When C$_{12}$H$_{20}$CuN$_{12}$Na$_2$O$_{18}$ in P$\bar{1}$ is calculated with r2SCAN+rVV10, the asymptotic Curie temperature is -0.18 K.